SevenNet-l3i5 (machine-learned potential) run on monoclinic Ge3Si5 (space group Cm) finished: unit cell volume = 345.6 Å³, number of formula units Z = 2, volume per atom = 21.60 Å³
r2SCAN meta-GGA run on tetragonal tantalum tungsten carbide TaWC2 (space group P4/mmm) finished: unit cell volume (Z = 1) = 42.94 Å³